Crystal, Theory, Remark, Result
a-Ge20As30Te50 (at.%), r2SCAN+rVV10, a learned potential made the glass; this method failed its lab check; its conductivities tend to be low, Allen-Feldman thermal conductivity (600 K) 0.137 W/(m K)
"a-Si73H27 (at.%, density 2.068 g/cm³)", r2SCAN+rVV10, a learned potential made the glass; this method failed its lab check; its conductivities tend to be low, Allen-Feldman thermal conductivity (600 K) 0.598 W/(m K)
amorphous B45N29H26 at 2.031 g/cm³, r2SCAN+rVV10, a learned potential made the glass; this method failed its lab check; its conductivities tend to be low, Allen-Feldman thermal conductivity (100 K) 0.360 W/(m K); Allen-Feldman thermal conductivity (150 K) 0.585 W/(m K); Allen-Feldman thermal conductivity (200 K) 0.787 W/(m K); Allen-Feldman thermal conductivity (250 K) 0.960 W/(m K); Allen-Feldman thermal conductivity (400 K) 1.32 W/(m K); Allen-Feldman thermal conductivity (500 K) 1.46 W/(m K)
a-(Ta2O5)0.351(GeO2)0.649, r2SCAN+rVV10, a learned potential made the glass; this method failed its lab check; its conductivities tend to be low, Allen-Feldman thermal conductivity (100 K) 0.331 W/(m K); Allen-Feldman thermal conductivity (150 K) 0.430 W/(m K); Allen-Feldman thermal conductivity (200 K) 0.498 W/(m K); Allen-Feldman thermal conductivity (250 K) 0.547 W/(m K); Allen-Feldman thermal conductivity (400 K) 0.637 W/(m K); Allen-Feldman thermal conductivity (500 K) 0.668 W/(m K)
amorphous Si79Al21 oxynitride with 21% N, r2SCAN+rVV10, a learned potential made the glass; this method failed its lab check; its conductivities tend to be low, Allen-Feldman thermal conductivity (100 K) 0.457 W/(m K); Allen-Feldman thermal conductivity (150 K) 0.681 W/(m K); Allen-Feldman thermal conductivity (200 K) 0.845 W/(m K); Allen-Feldman thermal conductivity (250 K) 0.965 W/(m K); Allen-Feldman thermal conductivity (400 K) 1.18 W/(m K); Allen-Feldman thermal conductivity (500 K) 1.26 W/(m K)
a-Sn10Ge50Te23S17, r2SCAN+rVV10, a learned potential made the glass; this method failed its lab check; its conductivities tend to be low, Allen-Feldman thermal conductivity (600 K) 0.206 W/(m K)
amorphous Si81Mg19 oxynitride with 9% N, r2SCAN+rVV10, a learned potential made the glass; this method failed its lab check; its conductivities tend to be low, Allen-Feldman thermal conductivity (100 K) 0.479 W/(m K); Allen-Feldman thermal conductivity (150 K) 0.688 W/(m K); Allen-Feldman thermal conductivity (200 K) 0.834 W/(m K); Allen-Feldman thermal conductivity (250 K) 0.939 W/(m K); Allen-Feldman thermal conductivity (400 K) 1.12 W/(m K); Allen-Feldman thermal conductivity (500 K) 1.19 W/(m K)
amorphous Ta67Ge33 oxide, r2SCAN+rVV10, a learned potential made the glass; this method failed its lab check; its conductivities tend to be low, Allen-Feldman thermal conductivity (600 K) 0.729 W/(m K)
75.1SiO2·10.5Al2O3·14.4ZrO2 glass, r2SCAN+rVV10, a learned potential made the glass; the cells have voids; this method failed its lab check; its conductivities tend to be low, Allen-Feldman thermal conductivity (600 K) 0.997 W/(m K)
a-(SiO2)0.683(La2O3)0.22(TiO2)0.098, r2SCAN+rVV10, a learned potential made the glass; this method failed its lab check; its conductivities tend to be low, Allen-Feldman thermal conductivity (600 K) 0.754 W/(m K)
a-Hf0.59Al0.41O0.735N0.706, r2SCAN+rVV10, a learned potential made the glass; this method failed its lab check; its conductivities tend to be low, Allen-Feldman thermal conductivity (100 K) 0.345 W/(m K); Allen-Feldman thermal conductivity (150 K) 0.492 W/(m K); Allen-Feldman thermal conductivity (200 K) 0.613 W/(m K); Allen-Feldman thermal conductivity (250 K) 0.708 W/(m K); Allen-Feldman thermal conductivity (400 K) 0.871 W/(m K); Allen-Feldman thermal conductivity (500 K) 0.925 W/(m K)
"a-Si88H12 (at.%, density 2.281 g/cm³)", r2SCAN+rVV10, a learned potential made the glass; this method failed its lab check; its conductivities tend to be low, Allen-Feldman thermal conductivity (600 K) 0.744 W/(m K)
a-Ge38Sb19Se43, r2SCAN+rVV10, a learned potential made the glass; this method failed its lab check; its conductivities tend to be low, Allen-Feldman thermal conductivity (600 K) 0.175 W/(m K)
a-As40Te34Se26, r2SCAN+rVV10, a learned potential made the glass; this method failed its lab check; its conductivities tend to be low, Allen-Feldman thermal conductivity (100 K) 0.124 W/(m K); Allen-Feldman thermal conductivity (150 K) 0.129 W/(m K); Allen-Feldman thermal conductivity (200 K) 0.131 W/(m K); Allen-Feldman thermal conductivity (250 K) 0.132 W/(m K); Allen-Feldman thermal conductivity (400 K) 0.133 W/(m K); Allen-Feldman thermal conductivity (500 K) 0.133 W/(m K)
a-(Al2O3)0.71(P2O5)0.29, r2SCAN+rVV10, a learned potential made the glass; this method failed its lab check; its conductivities tend to be low, Allen-Feldman thermal conductivity (100 K) 0.465 W/(m K); Allen-Feldman thermal conductivity (150 K) 0.692 W/(m K); Allen-Feldman thermal conductivity (200 K) 0.862 W/(m K); Allen-Feldman thermal conductivity (250 K) 0.988 W/(m K); Allen-Feldman thermal conductivity (400 K) 1.20 W/(m K); Allen-Feldman thermal conductivity (500 K) 1.27 W/(m K)
amorphous Al46Zr38Hf16 oxide, r2SCAN+rVV10, a learned potential made the glass; this method failed its lab check; its conductivities tend to be low, Allen-Feldman thermal conductivity (600 K) 1.23 W/(m K)